DFT results

Formula & Space group & Case & Method & Remark & Result \\
\hline
Ti₄SnSe₈ & No. 166 & - & r2SCAN & metallic, and in good metals electrons carry most of the heat & ratio of bulk to shear moduli (K/G) 1.41; longitudinal sound velocity 3.88 km s⁻¹; vt 2.34 km s⁻¹; mean acoustic wave velocity 2.59 km s⁻¹; Debye temp. 266 K; κph,min 0.57 W/m-K \\
tetragonal NbAs(101)/cubic CdSe(110) junction & - & - & r2SCAN+rVV10 & - & closest atomic contact across the interface 2.62 Å; dipole potential step across the interface -0.18 eV \\
Cs₂IrOCl₅ & No. 63 & - & HSE06 & - & magnitude of the largest O magnetic moment within atomic spheres 0.83 μB; magnitude of the largest Ir magnetic moment within atomic spheres 0.55 μB \\
w-AlN & - & magnesium–vacancy complex (Mg_Al–V_N) & HSE06 & shallow levels aren't counted & maximum stable defect charge q 2 e; lower limit of the stable charge-state range -2 e \\
YScSe₃ & No. 12 & substitutional nitrogen impurity at the selenium site (N_Se), Wyckoff 8j, x = 0.24, y = 0.16, z = 0.25 & r2SCAN+rVV10 with HSE06 band edges & - & (0/-) charge transition level above the VBM 0.01 eV; (0/-) charge transition level below the CBM 1.43 eV \\
MnRhAs₂ & No. 26 & - & r2SCAN & - & density of states at the Fermi level 0.41 per eV per atom \\
GaAl3N4 & P-43m & - & r2SCAN & - & index of refraction 2.128 \\
HfGaB₄ & No. 71 & - & r2SCAN & - & R at 589 nm 53.40 %; refractive index at a wavelength of 589 nm 3.199; extinction coefficient κ (λ = 589 nm) 3.134; refractive index at a wavelength of 193 nm 1.667; extinction coefficient κ (λ = 193 nm) 2.344 \\
Ba₂BiInS₅ & No. 36 & n-type conduction & r2SCAN+SOC & - & (PF/τ)_max (300 K) 10 ×10¹⁰ W/(m K² s); (PF/τ)_max (600 K) 19 ×10¹⁰ W/(m K² s); (PF/τ)_max (900 K) 26 ×10¹⁰ W/(m K² s) \\
Th₂SiO₆ & No. 15 & - & r2SCAN & - & formation energy per atom -3.74 eV/atom \\
TaZn₂ & No. 227 & - & r2SCAN & - & unscreened plasma energy of the conduction electrons 4.12 eV; first (lowest) plasmon energy 16.84 eV; solar absorptance αs (opaque) 43 %; luminous transmittance T_lum for a 10 nm thin film 28 %; interband ε2 averaged over 800–2500 nm 37 \\
Ca₂SnS₂Se₂ & No. 139 & - & PBEsol+SOC & - & D(E) averaged from about 0.2 eV below to about 0.2 eV above EF 0.382 states/eV per atom \\